{"formula": "Mo₂Pt₉Zn", "sg": "P4/mmm, no. 123", "xc": "DFT (r2SCAN)", "electronic density of states at the Fermi level N(EF) [per eV per atom]": 0.73}
{"formula": "AsInO₃", "sg": "R3m, no. 160", "case": "free holes", "xc": "r2SCAN + SOC", "peak thermoelectric power factor per relaxation time at 300 K [×10¹⁰ W/(m K² s)]": 19, "peak thermoelectric power factor per relaxation time at 600 K [×10¹⁰ W/(m K² s)]": 35, "peak thermoelectric power factor per relaxation time at 900 K [×10¹⁰ W/(m K² s)]": 39}
{"formula": "Ba₂O₆RhV", "sg": "Fm3̄m, no. 225", "case": "on the lattice of Ba2RhTaO6", "xc": "PBE0-1/3", "calculated direct band gap [eV]": 3.226}
{"formula": "Ca₂N", "sg": "P3̄m1, no. 164", "xc": "r2SCAN+rVV10", "mean Bader charge on calcium atoms [e]": 1.04, "mean Bader charge on nitrogen atoms [e]": -2.07}
{"formula": "MgAlF5", "sg": "Immm", "xc": "DFT (r2SCAN)", "average Bader volume of Mg [Å³]": 5.0, "average Bader volume of Al [Å³]": 2.9, "average Bader volume of F [Å³]": 14.2}
{"formula": "Cl₁₂Fe₃Sr", "sg": "R3c, no. 161", "xc": "r2SCAN+U+rVV10", "Sr 4d PDOS at EF (states/eV/Sr atom)": 0.014, "Fe 3d PDOS at EF (states/eV/Fe atom)": 0.21, "Cl 3p PDOS at EF (states/eV/Cl atom)": 0.71}
{"formula": "cubic AlAs(110) with an orthorhombic HfGeTe₄(010) overlayer", "xc": "r2SCAN+rVV10", "interface separation energy [J m⁻²]": 0.348, "d_min (film–substrate) [angstrom]": 2.96, "interface dipole (ID) [eV]": -0.630}
{"formula": "As₃Ge₂Li", "sg": "Imm2, no. 44", "xc": "DFT (r2SCAN)", "calculated band gap Eg [eV]": 0.00}
{"formula": "Ba₂S₄Zr", "sg": "Pnma, no. 62", "xc": "r2SCAN+rVV10", "average volume per atom [A^3/atom]": 29.5}
{"formula": "HfSSe", "sg": "P2₁/m, no. 11", "case": "at 600 K", "xc": "r2SCAN+rVV10", "median vg (heat carriers, highest-κ direction) [km s⁻¹]": 2.2, "median relaxation time τ of the heat carriers in the direction of maximum thermal conductivity [ps]": 8.3}
{"formula": "Sr2PtCu", "sg": "P21/m", "xc": "DFT (r2SCAN)", "elastic modulus c11 [GPa]": 61.9, "elastic modulus c12 [GPa]": 31.9, "elastic modulus c13 [GPa]": 24.7, "elastic modulus c22 [GPa]": 76.3, "elastic modulus c23 [GPa]": 29.1, "elastic modulus c33 [GPa]": 68.2}
{"formula": "Mg2CdSeS2", "sg": "Cmc21", "xc": "r2SCAN+rVV10 and r2SCAN", "remark": "signs depend on the cell's orientation", "piezoelectric charge coefficient d15 [pC/N]": -12.7, "piezoelectric charge coefficient d24 [pC/N]": -12.9, "piezoelectric charge coefficient d31 [pC/N]": -5.1, "piezoelectric charge coefficient d32 [pC/N]": -5.2, "piezoelectric charge coefficient d33 [pC/N]": 10.9}
{"formula": "La₄N₄NiPd", "sg": "Cmmm, no. 65", "case": "+1.2% biaxial strain in the (001) plane", "xc": "PET-OMat-S (machine-learned potential)", "average volume per atom [A^3/atom]": 17.9}
{"formula": "ordered Ba₀.₇₅Sr₀.₂₅Te", "sg": "Cmmm, no. 65", "xc": "r2SCAN+rVV10 shifted to the HSE06 gap", "calculated blueshift of the absorption onset from the bandgap [eV]": 0.41, "direct optical absorption onset E_onset at 10 μm⁻¹ [eV]": 2.94, "direct-transition absorption coefficient α(589 nm) [per μm]": 0.00, "ideal solar cell efficiency for a 0.5 μm thick absorber with direct absorption only [%]": 7.9}
{"formula": "CrRb₂Se₃", "sg": "Cmcm, no. 63", "xc": "r2SCAN+rVV10", "minimum chromium–selenium bond distance d_min [angstrom]": 2.32, "minimum rubidium–selenium bond distance d_min [angstrom]": 3.40}
{"formula": "La4YAs5", "sg": "I4/m", "xc": "r2SCAN+rVV10", "interband absorption edge [eV]": 0.31, "fraction of incident sunlight absorbed by an opaque specimen [%]": 64, "visible transmittance T_vis at a film thickness of 10 nm [%]": 46, "width of the hyperbolic region [eV]": 0.00, "average interband ε₂ between 800 and 2500 nm": 9.3}